Computed values

orthorhombic CuGa2Al6 (Immm) by r2SCAN meta-GGA -> second-order elastic constant C11 125 GPa, second-order elastic constant C12 68.6 GPa, second-order elastic constant C13 59.3 GPa, second-order elastic constant C22 111 GPa, second-order elastic constant C23 62.2 GPa, second-order elastic constant C33 119 GPa
VWP4 (Cm) by r2SCAN meta-GGA -> second-order elastic constant C11 380 GPa, second-order elastic constant C12 57.2 GPa, second-order elastic constant C13 101 GPa, second-order elastic constant C22 291 GPa, second-order elastic constant C23 113 GPa, second-order elastic constant C33 330 GPa
tetragonal Co4RhGa5 (P4/mmm) by r2SCAN meta-GGA -> second-order elastic constant C11 266 GPa, second-order elastic constant C12 149 GPa, second-order elastic constant C13 144 GPa, second-order elastic constant C33 315 GPa, second-order elastic constant C44 111 GPa, second-order elastic constant C66 118 GPa
Mg2NbVO6 (R3) by r²SCAN+U and HSE06 -> second-order elastic constant C11 319 GPa, second-order elastic constant C12 137 GPa, second-order elastic constant C13 114 GPa, second-order elastic constant C33 296 GPa, second-order elastic constant C44 71.7 GPa, second-order elastic constant C14 7.2 GPa
Ca2Cu2Zn (C2/c) by r2SCAN meta-GGA -> second-order elastic constant C46 -0.5 GPa
rhombohedral Ca3MgPt8 (R3m) by r2SCAN meta-GGA -> second-order elastic constant C11 246 GPa, second-order elastic constant C12 112 GPa, second-order elastic constant C13 101 GPa, second-order elastic constant C33 261 GPa, second-order elastic constant C44 56.9 GPa, second-order elastic constant C14 -12.7 GPa
orthorhombic La2Ir2Ga (Immm) by r2SCAN meta-GGA -> second-order elastic constant C44 13.6 GPa, second-order elastic constant C55 20.5 GPa, second-order elastic constant C66 31.2 GPa
AgMn2InS4 (I-42m) by r2SCAN meta-GGA -> second-order elastic constant C11 72.9 GPa, second-order elastic constant C12 53.3 GPa, second-order elastic constant C13 53.6 GPa, second-order elastic constant C33 72.6 GPa, second-order elastic constant C44 22.7 GPa, second-order elastic constant C66 23.6 GPa
SrZnCo2F8 (P2/m) by r²SCAN+U -> second-order elastic constant C11 61.8 GPa, second-order elastic constant C12 49.6 GPa, second-order elastic constant C13 47.4 GPa, second-order elastic constant C22 159 GPa, second-order elastic constant C23 49.1 GPa, second-order elastic constant C33 80.4 GPa
hexagonal Y3Mg3CuAu2 (P-62m) by r2SCAN meta-GGA -> second-order elastic constant C11 101 GPa, second-order elastic constant C12 49.9 GPa, second-order elastic constant C13 64.8 GPa, second-order elastic constant C33 91.9 GPa, second-order elastic constant C44 41.9 GPa
orthorhombic YMg5Pt2 (Immm) by r2SCAN meta-GGA -> second-order elastic constant C44 18.0 GPa, second-order elastic constant C55 39.6 GPa, second-order elastic constant C66 46.4 GPa
zinc telluride (ZnTe) by r²SCAN+rVV10 and r²SCAN -> second-order elastic constant C11 73.7 GPa, second-order elastic constant C12 41.6 GPa, second-order elastic constant C44 34.0 GPa [expt.: C11 71.3 GPa (cubic), C12 40.7 GPa (300 K), C44 31.2 GPa (cubic)]
Hf10C9 (C2/c) by r2SCAN meta-GGA -> second-order elastic constant C46 -7.6 GPa
monoclinic Ca2CrTiO6 (P2_1/c) by r²SCAN+U -> second-order elastic constant C44 122 GPa, second-order elastic constant C55 114 GPa, second-order elastic constant C66 110 GPa, second-order elastic constant C15 -5.7 GPa, second-order elastic constant C25 1.5 GPa, second-order elastic constant C35 0.2 GPa
orthorhombic Li2SnTeO6 (Pnn2) by r2SCAN meta-GGA -> second-order elastic constant C44 71.0 GPa, second-order elastic constant C55 79.3 GPa, second-order elastic constant C66 44.4 GPa
monoclinic Ca2MgScSe4 (P2/m) by r2SCAN meta-GGA -> second-order elastic constant C46 11.5 GPa
monoclinic C4H4N4O2Zn (P2_1/c) by r²SCAN+rVV10 -> second-order elastic constant C11 25.5 GPa, second-order elastic constant C12 18.3 GPa, second-order elastic constant C13 10.2 GPa, second-order elastic constant C22 53.0 GPa, second-order elastic constant C23 12.0 GPa, second-order elastic constant C33 27.0 GPa
monoclinic Y5ZrP6 (C2/m) by r2SCAN meta-GGA -> second-order elastic constant C11 186 GPa, second-order elastic constant C12 47.0 GPa, second-order elastic constant C13 61.0 GPa, second-order elastic constant C22 188 GPa, second-order elastic constant C23 61.6 GPa, second-order elastic constant C33 173 GPa
tetragonal SrNiAuGa2 (P4/nmm) by r2SCAN meta-GGA -> second-order elastic constant C11 128 GPa, second-order elastic constant C12 53.5 GPa, second-order elastic constant C13 63.6 GPa, second-order elastic constant C33 102 GPa, second-order elastic constant C66 19.6 GPa
hexagonal Ag2Bi2Al2S3Cl8 (P-62c) by r²SCAN+rVV10 -> second-order elastic constant C11 44.8 GPa, second-order elastic constant C12 30.3 GPa, second-order elastic constant C13 9.5 GPa, second-order elastic constant C33 39.1 GPa, second-order elastic constant C44 7.1 GPa
Cu12Ga3Si (P4/mmm) by r2SCAN meta-GGA -> second-order elastic constant C11 189 GPa, second-order elastic constant C12 134 GPa, second-order elastic constant C13 135 GPa, second-order elastic constant C33 187 GPa, second-order elastic constant C44 83.2 GPa, second-order elastic constant C66 85.0 GPa
orthorhombic PdCu2Ga3 (Pmc2_1) by r2SCAN meta-GGA -> second-order elastic constant C44 43.7 GPa, second-order elastic constant C55 71.8 GPa, second-order elastic constant C66 69.8 GPa
triclinic zirconium tetrafluoride (ZrF4) (P-1) by r2SCAN meta-GGA -> second-order elastic constant C45 -4.4 GPa, second-order elastic constant C46 2.2 GPa, second-order elastic constant C56 13.4 GPa
Cu2VO3(AsO4) (Cm) by r²SCAN and HSE06 -> second-order elastic constant C44 59.2 GPa, second-order elastic constant C55 39.4 GPa, second-order elastic constant C66 22.0 GPa, second-order elastic constant C15 19.5 GPa, second-order elastic constant C25 25.1 GPa, second-order elastic constant C35 41.4 GPa
rhombohedral SrLa2HfO6 (R3) by r2SCAN meta-GGA -> second-order elastic constant C15 10.0 GPa
monoclinic C8H13N2O5P (Pc) by r²SCAN+rVV10 -> second-order elastic constant C46 -0.4 GPa
orthorhombic CuZnPdO4 (Imma) by r2SCAN meta-GGA -> second-order elastic constant C11 249 GPa, second-order elastic constant C12 107 GPa, second-order elastic constant C13 136 GPa, second-order elastic constant C22 301 GPa, second-order elastic constant C23 134 GPa, second-order elastic constant C33 220 GPa
tetragonal ThGeS (I4/mmm) by r2SCAN meta-GGA -> second-order elastic constant C11 182 GPa, second-order elastic constant C12 69.8 GPa, second-order elastic constant C13 63.8 GPa, second-order elastic constant C33 187 GPa, second-order elastic constant C44 61.8 GPa, second-order elastic constant C66 70.4 GPa
monoclinic KClO3 (P21/m) by r2SCAN meta-GGA -> second-order elastic constant C44 7.0 GPa, second-order elastic constant C55 8.6 GPa, second-order elastic constant C66 17.5 GPa, second-order elastic constant C15 2.7 GPa, second-order elastic constant C25 0.7 GPa, second-order elastic constant C35 6.3 GPa
Ba2AlS4 (P21/m) by r²SCAN+rVV10 -> second-order elastic constant C44 23.7 GPa, second-order elastic constant C55 25.1 GPa, second-order elastic constant C66 22.8 GPa, second-order elastic constant C15 -18.0 GPa, second-order elastic constant C25 0.6 GPa, second-order elastic constant C35 -2.7 GPa
monoclinic Pd(BF4)F (C2/c) by r²SCAN+rVV10 -> second-order elastic constant C44 15.6 GPa, second-order elastic constant C55 24.8 GPa, second-order elastic constant C66 4.1 GPa, second-order elastic constant C15 -0.9 GPa, second-order elastic constant C25 -5.2 GPa, second-order elastic constant C35 -29.9 GPa
La2Au4Al3Si (P-4m2) by r2SCAN meta-GGA -> second-order elastic constant C11 165 GPa, second-order elastic constant C12 55.2 GPa, second-order elastic constant C13 87.7 GPa, second-order elastic constant C33 150 GPa, second-order elastic constant C44 52.7 GPa, second-order elastic constant C66 36.3 GPa